## double perovskite Ba2DyO6Sb
DFT-r2SCAN results
pressure coefficient dω/dp of the highest optical phonon: 8.0 cm-1/GPa
mode Grüneisen parameter γ of the highest optical phonon: 1.54
lowest mode gamma of vibrations at 50 cm-1 or higher: 0.37
incompressibility: 147 GPa